1. NbW3S8 (P-6m2): DFT-LDA volume of the unit cell 205.6 Å³, number of atoms in the cell 12